Calculated properties

Sr2AuSb [No. 225]
functional: hybrid DFT (HSE06)
unit cell volume (Z = 4): 494.1 Å³

CuSF [C2/m]
functional: rVV10
conventional cell volume (12 atoms): 186.2 Å³

NbGeAs [No. 107]
functional: optB88-vdW
cell volume: 103.4 Å³
number of atoms in the cell: 6
volume per atom: 17.23 Å³

TaNbC2 [No. 187]
functional: PET-MAD-S 1.6 (machine-learned potential)
unit-cell volume: 93.06 Å³
number of formula units Z: 2
volume per atom: 11.63 Å³

La3InSe2 [Immm]
functional: r2SCAN+rVV10
cell volume: 365.6 Å³
number of atoms in the cell: 12

MgHgSe2 [No. 160]
functional: DFT (PBEsol)
volume of the conventional unit cell (hexagonal axes): 330.5 Å³
number of formula units Z: 3
volume per atom: 27.54 Å³

La2MgNi4Sn3 [No. 115]
functional: DFT (r2SCAN)
volume of the conventional unit cell: 201.4 Å³
number of formula units Z: 1

LaSc4Ga5 [P4/mmm]
functional: DFT (r2SCAN)
unit cell volume: 201.1 Å³
number of atoms in the cell: 10
volume per atom: 20.11 Å³

Tl2CuHgBr6 [C2/m]
functional: r2SCAN+U+rVV10
unit cell volume (20 atoms): 612.0 Å³
volume per atom: 30.60 Å³

BaAl2Ti2O8 [P-3]
functional: r2SCAN+D3(BJ)
volume of the conventional unit cell: 210.6 Å³
number of formula units Z: 1

HfPt2CoSi4 [No. 6]
functional: LAK
unit cell volume: 123.7 Å³
number of atoms in the cell: 8

Ag2Ge3 [No. 194]
functional: PET-OMAD-S (machine-learned potential)
volume of the unit cell: 193.8 Å³
number of formula units Z: 2

Ba3SrTa2O9 [No. 164]
functional: TM
volume of the unit cell: 233.7 Å³
number of atoms in the cell: 15

Nb3WRh4Ni8 [I4/mmm]
functional: DFT (PBEsol)
conventional cell volume: 405.2 Å³
number of atoms in the cell: 32

MgAg2Cd [No. 225]
functional: DFT (r2SCAN)
unit cell volume: 292.8 Å³
number of atoms in the cell: 16
volume per atom: 18.30 Å³

InOF (indium oxyfluoride) [No. 59]
functional: rev-vdW-DF2
cell volume V: 79.62 Å³
number of formula units Z: 2